DFT results

BaS2Sn (#14); HSE06+D3; conventional cell volume (Z = 4): 428.2 Å³
ZnBe2S3 (Cmc21); r2SCAN; conventional cell volume: 383.5 Å³; number of atoms in the cell: 24
NiSn3S6 (C2/m); r2SCAN; conventional cell volume: 453.2 Å³; number of atoms in the cell: 20
STe5Ti3 (#156); r2SCAN+rVV10; conventional cell volume: 235.2 Å³; number of atoms in the cell: 9
Ni5V (#216); SOGGA; conventional cell volume (Z = 4): 261.2 Å³
Ge4SiSn3 (#25); HSE06; conventional cell volume: 214.6 Å³; number of formula units Z: 1
CaAg5 (P6/mmm); r2SCAN; conventional cell volume: 124.6 Å³; number of atoms in the cell: 6; volume per atom: 20.76 Å³
SnTi2 (#194); r2SCAN; conventional cell volume: 109.2 Å³; number of atoms in the cell: 6